DFT results

Compound; Symmetry; Case; Theory; Result
MnHfAs2; P63mc, No. 186; -; r²SCAN; "maximum local magnetic moment 4.11 μ_B; μ0M 0.00 T; magnitude of the spin polarisation of the Fermi-level density of states 0.0 %; magnetic energy difference ΔE = E_other − EFM (lowest-energy other order) -32 meV per magnetic atom"
Fe2CsP2; I4/mmm, No. 139; no spin; r²SCAN; ΔHf -0.39 eV/atom
Th5Gd2Ba3As10; P-3m1, No. 164; -; r2SCAN+rVV10; bulk modulus 74 GPa
B2NP; P-4m2, No. 115; -; PET-MAD-S 1.6+D3(BJ) (machine-learned potential); "Hill shear modulus 206.1 GPa; isotropic Young's modulus in the Voigt–Reuss–Hill (VRH) scheme 480.2 GPa; elastic stiffness c11 480.7 GPa; elastic stiffness c12 68.69 GPa; elastic stiffness c13 138.6 GPa; elastic stiffness c33 505.1 GPa"
tetradymite-type Hf2PTe2; -; (0001) slab; r²SCAN; work function φ 5.00 eV
Al2La2I; P63/mmc, No. 194; -; r2SCAN+rVV10, from the Fermi surface; mean plasma energy ħω_p 2.92 eV
ZrSiC2; P3m1; -1.5% biaxial strain in the (0001) plane; PBEsol; "polycrystalline shear wave velocity 3.186 km/s; Debye temperature from elastic constants 455.7 K"
Co2GdB6; Immm, No. 71; -; r²SCAN; "G 154 GPa; elastic modulus 381 GPa"